DFT results

Ca₂TiSnO₆ (space group Fm3̄m) by SevenNet-0 (machine-learned potential) -> volume of the unit cell (Z = 4) 504.8 Å³
Cd₂HgS₂Te (space group P3m1) by PET-OMAD-S (machine-learned potential) -> cell volume 167.0 Å³, number of formula units Z 1, volume per atom 27.84 Å³
Tm₆Co₂Sn (space group Immm) by GGA-PBE -> volume of the conventional unit cell (36 atoms) 864.0 Å³
Cd4SnTe5 (space group R3m) by HSE -> conventional cell volume (hexagonal axes, Z = 3) 1119 Å³
Lu₂Zn₂Al₄SiGe (space group Amm2) by r²SCAN -> unit cell volume 353.5 Å³, number of formula units Z 2
C6H10BrNO2 (space group P-1) by r2SCAN+D3(BJ) -> unit-cell volume (Z = 2) 373.3 Å³
LaTeF (space group P4/nmm) by GGA-PBEsol -> unit cell volume 136.0 Å³, number of formula units Z 2, volume per atom 22.67 Å³
Sr₃Fe₂O₅ (space group Immm) by r²SCAN -> unit cell volume 289.0 Å³, number of atoms in the cell 20, volume per atom 14.45 Å³
CuCoF3 (space group P-1) by r2SCAN+U -> unit cell volume 931.2 Å³, number of atoms in the cell 80
TiMoSe₄ (space group P2/m) by rev-vdW-DF2 -> volume of the unit cell 124.0 Å³, number of formula units Z 1
LiSb3O4Br2 (space group Amm2) by SevenNet-l3i5+D3(BJ) (machine-learned potential) -> volume of the unit cell 343.1 Å³, number of atoms in the cell 20
K₂CdHgSb₂ (space group P6̄m2) by mBEEF -> unit cell volume (6 atoms) 210.8 Å³, volume per atom 35.13 Å³
NbNi₂Cu₃Al₂ (space group P3m1) by GGA-PBEsol -> unit-cell volume 105.0 Å³, number of atoms in the cell 8, volume per atom 13.12 Å³
Ru₆In₅P (space group Immm) by r²SCAN -> cell volume V (24 atoms) 378.2 Å³
AgAl₄ (space group I4/m) by LDA -> volume of the unit cell 158.9 Å³, number of formula units Z 2
Nb₂WSi₃C₆ (space group P3m1) by LAK -> conventional cell volume 147.5 Å³, number of atoms in the cell 12
Mg₄InGaSb₂N₈ (space group Pm) by MACE-MPA-0 (machine-learned potential) -> volume of the conventional unit cell 222.8 Å³, number of atoms in the cell 16
Cr₂Tl (space group I4/mmm) by r²SCAN -> volume of the unit cell (6 atoms) 89.39 Å³, volume per atom 14.90 Å³
Y8RuCu2 (space group C2/m) by MACE-MPA-0 (machine-learned potential) -> cell volume 570.1 Å³, number of atoms in the cell 22
Ca₃La₂Sb₄ (space group P6₃/mcm) by r2SCAN+rVV10 -> unit cell volume (18 atoms) 595.1 Å³
chalcopyrite MgSiAs2 (space group I-42d) by r²SCAN -> unit cell volume 373.9 Å³, number of formula units Z 4
Mg₃RuO₅ (space group Cm) by r²SCAN -> volume of the unit cell 1515 Å³, number of atoms in the cell 144
Cs₆TaNbTe₈ (space group P4̄3m) by GGA-PBEsol -> volume of the unit cell 741.1 Å³, number of formula units Z 1
BaAc₂ZnO₅ (space group I4/mcm) by r²SCAN -> volume of the conventional unit cell (36 atoms) 593.3 Å³
Sr4GeTeI2 (space group P2/m) by GGA-PBEsol -> unit cell volume 296.4 Å³, number of atoms in the cell 8
Zr7Mn2Ru2AlO2 (space group Imm2) by r²SCAN -> cell volume 919.5 Å³, number of atoms in the cell 56
Al3P2As (space group P3m1) by GGA-PBE -> unit cell volume (Z = 1) 130.3 Å³
La₂YThN₄ (space group P2/c) by r²SCAN -> unit cell volume 275.8 Å³, number of formula units Z 2
Y₆SiTe₅ (space group C2/m) by r2SCAN+rVV10 -> volume of the unit cell (24 atoms) 683.3 Å³
AgPd₂AuF₈ (space group P1̄) by r2SCAN+rVV10 -> volume of the unit cell (12 atoms) 165.7 Å³
PbB2SnO6 (space group R-3) by LAK -> cell volume (hexagonal axes, 30 atoms) 368.1 Å³, volume per atom 12.27 Å³
AgInO(AsO4) (space group P212121) by r2SCAN+rVV10 -> unit-cell volume 428.2 Å³, number of formula units Z 4